Simulation summary

Within PET-OMat-S (machine-learned potential), cadmium diarsenide (space group I4122, No. 98) (-0.75% [110] uniaxial strain) is found to have a lowest optical-branch frequency at the BZ center (negative for an imaginary mode) of 45.59 cm^-1.